Calculated properties

BeZnGa4SnGeP8 (space group P-42m) was studied in G₀W₀@r²SCAN (with r²SCAN's spin-orbit coupling added), where its calculated direct bandgap E_g,dir (G0W0 with SOC) equals 1.67 eV and its calculated E_g,dir − E_g (G0W0+SOC) equals 0.08 eV. AlGa3P4 (space group I-42m) was studied in G₀W₀@r²SCAN (with r²SCAN's spin-orbit coupling added), where its calculated direct bandgap E_g,dir (G0W0 with SOC) equals 2.46 eV and its calculated E_g,dir − E_g (G0W0+SOC) equals 0.02 eV. monoclinic GaAlO3 (space group C2/m) was studied in G₀W₀@r²SCAN (with r²SCAN's spin-orbit coupling added), where its calculated direct bandgap E_g,dir (G0W0 with SOC) equals 6.35 eV and its calculated E_g,dir − E_g (G0W0+SOC) equals 0.13 eV. Ga2InN3 (space group P6_1) was studied in G₀W₀@r²SCAN (with r²SCAN's spin-orbit coupling added), where its calculated direct bandgap E_g,dir (G0W0 with SOC) equals 2.18 eV and its calculated E_g,dir − E_g (G0W0+SOC) equals 0.00 eV. Within G₀W₀@r²SCAN (with r²SCAN's spin-orbit coupling added), Pt2HfS6 (space group P-31m) is found to have a calculated direct bandgap E_g,dir (G0W0 with SOC) of 2.18 eV and a calculated E_g,dir − E_g (G0W0+SOC) of 0.15 eV. Zn2HgTe3 (space group Cc) was studied in G₀W₀@r²SCAN (with r²SCAN's spin-orbit coupling added), where its calculated direct bandgap E_g,dir (G0W0 with SOC) equals 1.30 eV and its calculated E_g,dir − E_g (G0W0+SOC) equals 0.00 eV. In2ZnSe4 (space group Fd-3m) was studied in G₀W₀@r²SCAN (with r²SCAN's spin-orbit coupling added), where its calculated direct bandgap E_g,dir (G0W0 with SOC) equals 1.25 eV and its calculated E_g,dir − E_g (G0W0+SOC) equals 0.09 eV. Sr2SiS4 (space group P2_1/m) was studied in G₀W₀@r²SCAN (with r²SCAN's spin-orbit coupling added), where its calculated direct bandgap E_g,dir (G0W0 with SOC) equals 5.08 eV and its calculated E_g,dir − E_g (G0W0+SOC) equals 0.20 eV. Within G₀W₀@r²SCAN (with r²SCAN's spin-orbit coupling added), Rb2Na4Ba6Sr3Te12 (space group P-3m1) is found to have a calculated direct bandgap E_g,dir (G0W0 with SOC) of 3.23 eV and a calculated E_g,dir − E_g (G0W0+SOC) of 0.00 eV.